Simulation summary

TiV2O6 in C2/m
functional: r2SCAN+U
average Bader charge of Ti: 2.44 e
average Bader charge of V: 2.16 e
average Bader charge of O: -1.13 e